Computed values

At the r2SCAN with HSE06 band edges level, an O vacancy (V_O) in Ba2AlNbO6 (barium aluminum niobate) in Fm-3m, No. 225 shows an emission bandwidth at room temperature for hole capture by a center of charge +1 of 0.60 eV. According to r2SCAN with HSE06 band edges, a vanadium dopant on a Ge site in Ag2GeS3 in Cmc2_1, No. 36 has an emission linewidth at room temperature for electron capture by the +1 charge state of 0.26 eV. According to r2SCAN with HSE06 band edges, a Zn vacancy (V_Zn) in ordered Cd0.75Zn0.25S in P-43m, No. 215 (remark: further charges may be stable) has an emission linewidth at room temperature for electron capture by the -1 charge state of 0.42 eV. According to r2SCAN+rVV10 with HSE06 band edges, a Te vacancy (V_Te) in ordered ZnTe0.5Se0.5 in R3m, No. 160 has an emission bandwidth at room temperature for hole capture by a center of charge -2 of 0.31 eV. At the r2SCAN+rVV10 with HSE06 band edges level, a vanadium dopant on a Bi site in bismuthinite (bismuth sulfide) in Pnma, No. 62 (site 4c at 0.01 0.25 0.17) shows an emission bandwidth at room temperature for hole capture by a center of charge 0 of 0.41 eV. At the r2SCAN with HSE06 band edges level, Sm at the Sc position in Sc3GaO6 in R-3 shows an emission linewidth at room temperature for electron capture by the +1 charge state of 0.67 eV. According to DD-RSH-CAM, Sn on C's site in 4H-SiC in P63mc (site 2b at 1/3 2/3 0.44) has an emission linewidth at room temperature for electron capture by the +1 charge state of 0.44 eV. According to r2SCAN with HSE06 band edges, an O dopant on a N site (O_N) in YWN3 in C2/c, No. 15 (site 8f at 0.13 0.24 0.15) (remark: further charges may be stable) has an emission bandwidth at room temperature for hole capture by a center of charge 0 of 0.41 eV. According to DD-RSH-CAM, a Ce dopant on a Ta site (Ce_Ta) in B-tantalum pentoxide has an emission linewidth at room temperature for electron capture by the 0 charge state of 0.81 eV. According to DD-RSH-CAM, an O vacancy (V_O) in YAP (yttrium orthoaluminate) (site 4c at 0.48 0.25 0.58) (remark: further charges may be stable) has an emission linewidth at room temperature for electron capture by the +2 charge state of 0.74 eV. At the r2SCAN with HSE06 band edges level, Mg on Al's site in Sr6ScAl(BO3)6 in R-3 (remark: further charges may be stable) shows an emission linewidth at room temperature for electron capture by the 0 charge state of 0.80 eV. At the r2SCAN with HSE06 band edges level, a native W interstitial (W_i) in Zn3WN4 in Pmn2_1, No. 31 shows an emission bandwidth at room temperature for hole capture by a center of charge +1 of 0.40 eV.